## BaNd2NiO5(010) (Immm)
band alignment (HSE06, as a correction to r²SCAN) results
remark: about 0.9 eV more on a face of like energy; 4f levels left out
HSE06 conduction band offset relative to InP: 1.75 eV